Computed values

TbCo2Ge2 in I4/mmm
functional: DFT (PBE)
E$_{f}$: -0.61 eV per atom

WNb in Pm$\bar{3}$m, No. 221
functional: PET-OMat-S (machine-learned potential)
E$_{f}$: -0.01 eV per atom

cobalt monoxide in P6$_{3}$/mmc, No. 194
functional: r2SCAN+U+rVV10
E$_{f}$: -1.11 eV per atom
observed: CoO (Fm-3m): formation enthalpy = -237.9 kJ/mol

NaNbBr$_{8}$ in P$\bar{1}$, No. 2, no spin
functional: optB86b-vdW
E$_{f}$: -0.80 eV per atom

TlSn2IrS6 in R-3
functional: r2SCAN+rVV10
E$_{f}$: -0.58 eV per atom

lithium hydrogen sulfide in Ama2, No. 40
functional: r2SCAN+rVV10
E$_{f}$: -0.87 eV per atom
observed: LiHS (phase not stated): formation enthalpy = -254.4 kJ/mol

Li$_{6}$BeO$_{4}$ in Pban, No. 50
functional: DFT (r2SCAN)
E$_{f}$: -2.07 eV per atom

ordered Hf$_{0.5}$Zr$_{0.5}$Si$_{0.5}$Ge$_{0.5}$O$_{4}$ in Imm2, No. 44
functional: DFT (r2SCAN)
remark: doubtful: it includes the strain energy of another functional's geometry
E$_{f}$: -2.96 eV per atom